Compound; Space group; Case; Functional; Remark; Result
TlCaIO6; P-31c; -; r²SCAN; -; "O NQCC (absolute value) 8.43 MHz; O NQR frequency ν_NQR (highest line) 2.35 MHz"
Cs2SiClBr5; I4mm; -; TASK; -; effective mass of electrons 0.79 m0
Ba4S3; R-3m; -; r²SCAN+rVV10; -; "saturation magnetisation μ_0M_s 0.016 T; P(EF) -23 %"
Zr2Co2Pt; P4/mbm; -; r²SCAN; -; formation energy from the elements -0.5 eV/atom
HfAg3NaSe4; P-43m; at a temperature of 300 K; r²SCAN+rVV10; -; "median heat-carrier MFP 7.2 nm; median group velocity of heat-carrying phonons 1.1 km/s; median phonon lifetime (heat-carrying modes) 6.6 ps"
In2NiFeLa6; I4mm; -; r²SCAN; -; "reflectance at 450 nm 54 %; reflectance at 550 nm 53 %; reflectance at 633 nm 53 %; reflectance at 650 nm 53 %"
HRhS2; Pmn21; -; BEEF-vdW; -; formation energy from the elements -0.3 eV/atom
Rh3Zr2Y; P4/mmm; -; r²SCAN+SOC; -; average DOS within approximately ±0.2 eV of the Fermi level 0.768 states/eV per atom
MgSrP3O2N5; P21/c; magnesium vacancy; r²SCAN with HSE06 band edges; further charges may be stable; emission linewidth at 300 K for electron capture by the -1 charge state 0.71 eV
InScMnSe3; P21/m; -; r²SCAN+rVV10; -; "conduction-band density-of-states effective mass 1.6 m0; conduction-band effective DOS at 300 K 5.1e+19 per cm³; CB1–CB2 separation within the CBM spin channel 0.00 eV; effective hole mass 1.0 m0; valence band DOS mass 1.3 m0; effective valence band density of states (300 K) 3.9e+19 per cm³"
HfZr3S6Se2; P3m1; -; r²SCAN+rVV10; -; effective mass of electrons 0.74 m0
non-crystalline Te50S35Ge15; -; -; r²SCAN+rVV10; "a learned potential made the glass; the alloy has partly unmixed"; specific mass 4.46 g cm⁻³